First-principles data

compound; symmetry; theory; magnetic moment per formula unit [μB]
trigonal Ni2Cu; P-3m1, No. 164; r2SCAN; 1.26